[r2SCAN+U+rVV10] Pu2VCl8 (C2/m): cell volume (22 atoms) = 552.6 Å³
[DFT (PBEsol)] Ag4ZnCuAl2 (Cmmm): cell volume (16 atoms) = 242.0 Å³
[r2SCAN meta-GGA] 4H-Ge (P63/mmc): cell volume = 183.0 Å³, number of atoms in the cell = 8, volume per atom = 22.87 Å³
[DFT (PBEsol)] pyrite-type MgTe2: cell volume (12 atoms) = 342.9 Å³
[HSE06 hybrid DFT] HfTe3O8 (Ia-3): cell volume = 1500 Å³, number of atoms in the cell = 96
[MACE-MPA-0+D3(BJ) (machine-learned potential)] ordered Ba0.5Ca0.5TiO3 (P4mm): cell volume = 124.1 Å³, number of atoms in the cell = 10, volume per atom = 12.41 Å³
[SevenNet-l3i5 (machine-learned potential)] CaZnMnO4 (I4mm): cell volume (14 atoms) = 160.5 Å³
[DFT (PBEsol)] Hf2SnSb3 (P-4m2): cell volume (6 atoms) = 138.9 Å³